Computed values

Formula, Symmetry, Method, Result
BaPd2InGa, P4/nmm, r²SCAN, Vzz(Ba) -4.50 ×10²¹ V/m²; electric field gradient asymmetry η at the barium nucleus 0.00; absolute value of eQV_zz/h at the barium nucleus 25.7 MHz; highest nuclear quadrupole resonance frequency of barium 12.9 MHz; Vzz(In) -3.31 ×10²¹ V/m²; electric field gradient asymmetry η at the indium nucleus 0.00
ordered Hf0.5Ti0.5Au2, "P4/mmm, No. 123", r²SCAN, Vzz(Hf) -4.50 ×10²¹ V/m²; electric field gradient asymmetry η at the hafnium nucleus 0.00; absolute value of eQV_zz/h at the hafnium nucleus 367 MHz; highest nuclear quadrupole resonance frequency of hafnium 78.6 MHz; Vzz(Ti) 1.17 ×10²¹ V/m²; electric field gradient asymmetry η at the titanium nucleus 0.00
Fr2NaAcBr6, "Fm-3m, No. 225", r2SCAN+rVV10, Vzz(Fr) 0.00 ×10²¹ V/m²; Vzz(Na) 0.00 ×10²¹ V/m²; Vzz(Ac) 0.00 ×10²¹ V/m²; Vzz(Br) 3.23 ×10²¹ V/m²; electric field gradient asymmetry η at the bromine nucleus 0.00; absolute value of eQV_zz/h at the bromine nucleus 24.1 MHz
Ca2EuSbO6, "Pc, No. 7", r²SCAN, Vzz(Sb) -2.49 ×10²¹ V/m²; electric field gradient asymmetry η at the antimony nucleus 0.77; absolute value of eQV_zz/h at the antimony nucleus 32.6 MHz; highest nuclear quadrupole resonance frequency of antimony 8.97 MHz
Ni2IrTe6, "P-31m, No. 162", r2SCAN+rVV10, Vzz(Ni) 1.42 ×10²¹ V/m²; electric field gradient asymmetry η at the nickel nucleus 0.00; absolute value of eQV_zz/h at the nickel nucleus 5.55 MHz; highest nuclear quadrupole resonance frequency of nickel 2.77 MHz; Vzz(Te) 11.7 ×10²¹ V/m²; electric field gradient asymmetry η at the tellurium nucleus 0.22
ordered BaAg2In1.5Ga0.5, "P-4m2, No. 115", r²SCAN, Vzz(Ba) 1.39 ×10²¹ V/m²; electric field gradient asymmetry η at the barium nucleus 0.33; absolute value of eQV_zz/h at the barium nucleus 7.95 MHz; highest nuclear quadrupole resonance frequency of barium 4.04 MHz; Vzz(Ga) -3.21 ×10²¹ V/m²; electric field gradient asymmetry η at the gallium nucleus 0.00
YAg2Al5, "Immm, No. 71", r²SCAN, Vzz(Y) 5.85 ×10²¹ V/m²; electric field gradient asymmetry η at the yttrium nucleus 0.38; Vzz(Ag) 1.48 ×10²¹ V/m²; electric field gradient asymmetry η at the silver nucleus 0.07
Ni2In-type MnNiGe, -, r²SCAN, Vzz(Mn) 0.62 ×10²¹ V/m²; electric field gradient asymmetry η at the manganese nucleus 0.29; absolute value of eQV_zz/h at the manganese nucleus 4.96 MHz; highest nuclear quadrupole resonance frequency of manganese 1.47 MHz; Vzz(Ni) 2.28 ×10²¹ V/m²; electric field gradient asymmetry η at the nickel nucleus 0.57
BaAgB9O15, R3c, r²SCAN, Vzz(Ag) 7.05 ×10²¹ V/m²; electric field gradient asymmetry η at the silver nucleus 0.00; Vzz(Ba) 14.1 ×10²¹ V/m²; electric field gradient asymmetry η at the barium nucleus 0.00; absolute value of eQV_zz/h at the barium nucleus 80.2 MHz; highest nuclear quadrupole resonance frequency of barium 40.1 MHz
Ag2HgSeCl2, "Cmc2_1, No. 36", r2SCAN+rVV10, Vzz(Ag) 8.25 ×10²¹ V/m²; electric field gradient asymmetry η at the silver nucleus 0.30; Vzz(Se) -23.6 ×10²¹ V/m²; electric field gradient asymmetry η at the selenium nucleus 0.26; Vzz(Cl) 2.90 ×10²¹ V/m²; electric field gradient asymmetry η at the chlorine nucleus 0.72
ordered MgGa0.5Al4.5, "P4/mmm, No. 123", r²SCAN, Vzz(Mg) -0.08 ×10²¹ V/m²; electric field gradient asymmetry η at the magnesium nucleus 0.00; absolute value of eQV_zz/h at the magnesium nucleus 0.400 MHz; highest nuclear quadrupole resonance frequency of magnesium 0.120 MHz
VWP2, "P-3m1, No. 164", r²SCAN, Vzz(V) -1.24 ×10²¹ V/m²; electric field gradient asymmetry η at the vanadium nucleus 0.00; absolute value of eQV_zz/h at the vanadium nucleus 1.56 MHz; highest nuclear quadrupole resonance frequency of vanadium 0.334 MHz; Vzz(W) -10.6 ×10²¹ V/m²; electric field gradient asymmetry η at the tungsten nucleus 0.00